When SrCa2Ga4 in Immm is calculated with r²SCAN-L, the volume of the unit cell (Z = 2) is 360.5 Å³ and the volume per atom is 25.75 Å³.

When KBiSe2 in R-3m is calculated with DFT (PBEsol), the volume of the unit cell (hexagonal axes) is 357.2 Å³ and the number of formula units Z is 3.